First-principles data

r²SCAN+rVV10 run on C8H15FN6O4S [P-1] finished: electron mass (at 2° from a) = 2.1 m_e, electron mass (at 13° from b) = 24 m_e
HSE06 run on Sr2LaTaO6 [R-3] finished: computed band gap = 5.2 eV
PBEsol+DMFT run on TiCr2RuC2 [P63/mmc] finished: largest lasting moment of a d shell in the paramagnet = 0.352 μB, largest instantaneous moment of a d shell = 1.934 μB, mass enhancement of the quasiparticles = 1.304
PET-OMAD-S (machine-learned potential) run on half-Heusler HfPtGe [F-43m] (remark: without LO-TO splitting) finished: highest zone-center phonon = 181 cm⁻¹
HSE06 run on Ta3MoSe2S6 [Imm2] finished: computed least direct gap = 0.36 eV
HSE06 + SOC run on BaMgSi [P4/nmm] finished: undoped carriers of each sign (300 K) = 1.5e+20 per cm³, undoped carriers of each sign (600 K) = 1.6e+20 per cm³, undoped carriers of each sign (900 K) = 1.9e+20 per cm³
r²SCAN+rVV10 with HSE06 band edges run on Ca5MgTe6 [C2/m], F incorporated on the Te sublattice (FTe), on the 4i (0.26, 0, 0.74) site finished: transition level above valence band (+1/0) = 2.10 eV, transition level below conduction band (+1/0) = 0.28 eV, transition level above valence band (0/-1) = 2.17 eV, transition level below conduction band (0/-1) = 0.21 eV
GGA-PBEsol run on ZrVW [P4/nmm] finished: lowest optical phonon at the zone centre (negative if imaginary) = 51.77 cm⁻¹, resistivity from phonons at 300 K (in the basal plane) = 37.53 μΩ cm, resistivity from phonons at 300 K (along c) = 67.93 μΩ cm, electron-phonon coupling constant λ = 1.090, electrons' mean free path at 300 K = 2.229 nm
r²SCAN+rVV10 run on melt-quenched amorphous AlO0.75N0.5 (remark: a learned potential made the glass) finished: Cahill-Pohl minimum thermal conductivity at 300 K = 1.5 W/(m K), Cahill-Pohl minimum thermal conductivity at high temperature = 2.1 W/(m K), longitudinal speed of sound = 8.89 km/s, transverse speed of sound = 4.91 km/s
r²SCAN+rVV10 run on Sr2GeTe2S2 [P21/m] finished: hole mass (along b) = 0.29 m_e, hole mass (at 11° from c) = 0.94 m_e, hole mass (at 11° from the normal to the bc plane) = 0.98 m_e
r²SCAN+SOC run on LaAu4In2 [I4/mmm] finished: density of states within about 0.2 eV of the Fermi level = 0.300 states/eV per atom
r²SCAN+rVV10 run on Pt0.619Nb0.381Se2 [P-3m1], randomly mixed alloy finished: volume = 22 Å³ per atom